Computed values

## orthorhombic Sr<sub>2</sub>Pd<sub>4</sub>Sn<sub>3</sub> intermetallic (space group Cmce)
r2SCAN results
conventional cell volume: 789.8 Å³
number of atoms in the cell: 36

## tetragonal lithium manganese niobium oxide LiMnNbO<sub>4</sub> (space group P4<sub>3</sub>22)
PBE+U results
cell volume: 339.9 Å³
number of formula units Z: 4
volume per atom: 12.14 Å³

## trigonal In<sub>2</sub>Ga<sub>2</sub>PSb<sub>3</sub> (space group P3m1)
HSE06 results
unit cell volume: 236.4 Å³
number of atoms in the cell: 8

## monoclinic gallium titanium oxide Ga<sub>2</sub>Ti<sub>2</sub>O<sub>7</sub> (space group C2/m)
HSE06 results
conventional cell volume (22 atoms): 263.7 Å³

## Na3TbHfO5 (space group C2/m)
r2SCAN results
unit cell volume: 518.8 Å³
number of formula units Z: 4

## monoclinic magnesium tantalum oxide Mg<sub>2</sub>TaO<sub>4</sub> (space group Cc)
r2SCAN results
unit cell volume (Z = 8): 630.6 Å³
volume per atom: 11.26 Å³

## tetragonal zirconium cobalt arsenide ZrCo<sub>2</sub>As<sub>2</sub> (space group I4/mmm)
PBEsol results
volume of the conventional unit cell (10 atoms): 142.3 Å³
volume per atom: 14.23 Å³

## cubic MgAgBi intermetallic (space group F-43m)
PBEsol results
unit-cell volume: 291.9 Å³
number of atoms in the cell: 12

## tetragonal gallium niobate (GaNbO<sub>4</sub>) (space group I4<sub>1</sub>md)
r²SCAN+rVV10 results
unit cell volume (Z = 4): 259.0 Å³

## CHCl3 (space group Pnma)
r²SCAN+D4 results
conventional cell volume (Z = 4): 402.6 Å³
volume per atom: 20.13 Å³

## tetragonal barium calcium oxide BaCa<sub>3</sub>O<sub>4</sub> (space group P4/mmm)
SevenNet-l3i5+D3(BJ) (machine-learned potential) results
unit cell volume: 129.4 Å³
number of formula units Z: 1

## rhombohedral ordered Zn<sub>0.6</sub>Hg<sub>0.4</sub>Te (space group R3m)
PET-MAD-S 1.6 (machine-learned potential) results
volume of the conventional unit cell (hexagonal axes): 936.4 Å³
number of atoms in the cell: 30
volume per atom: 31.21 Å³

## rhombohedral sodium lanthanum sulfide (NaLaS<sub>2</sub>) (space group R-3m)
PET-OMat-S (machine-learned potential) results
unit cell volume (hexagonal axes): 309.6 Å³
number of atoms in the cell: 12

## CsRbWMo2Tc3Sb3Se3 (space group P21/m)
r²SCAN+rVV10 results
cell volume V (28 atoms): 734.7 Å³

## triclinic W<sub>2</sub>MoTeO<sub>12</sub> (space group P1)
MACE-MPA-0 (machine-learned potential) results
unit cell volume (16 atoms): 225.2 Å³

## orthorhombic yttrium aluminum scandium nitride YAlSc<sub>8</sub>N<sub>10</sub> (space group Cmmm)
PET-OMat-S (machine-learned potential) results
cell volume V: 465.5 Å³
number of atoms in the cell: 40

## monoclinic zirconium scandium carbide Zr<sub>4</sub>Sc<sub>2</sub>C<sub>3</sub> (space group C2/m)
r2SCAN results
unit cell volume (Z = 2): 312.8 Å³
volume per atom: 17.38 Å³

## orthorhombic ThGaBi intermetallic (space group Cmcm)
r²SCAN+rVV10 results
cell volume: 327.1 Å³
number of atoms in the cell: 12

## VS2 (space group P42/mnm)
HSE06 results
cell volume V: 101.3 Å³
number of formula units Z: 2

## hcp palladium
GFN1-xTB (tight binding) results
unit cell volume (2 atoms): 31.73 Å³
volume per atom: 15.87 Å³

## rhombohedral In<sub>3</sub>Ga<sub>2</sub>P<sub>3</sub>As<sub>2</sub> (space group R3m)
PBEsol results
unit cell volume (hexagonal axes, 30 atoms): 729.6 Å³

## monoclinic Cu<sub>16</sub>Zn<sub>8</sub>ThGe<sub>7</sub>S<sub>32</sub> (space group Cm)
B3LYP results
conventional cell volume: 2584 Å³
number of formula units Z: 2

## NiNbAl2 (space group P4/mmm)
PET-OMat-S (machine-learned potential) results
cell volume V: 58.56 Å³
number of formula units Z: 1
volume per atom: 14.64 Å³

## hexagonal cesium silver oxide Cs<sub>6</sub>Ag<sub>2</sub>O (space group P6<sub>3</sub>mc)
r2SCAN results
cell volume V: 897.8 Å³
number of atoms in the cell: 18
volume per atom: 49.88 Å³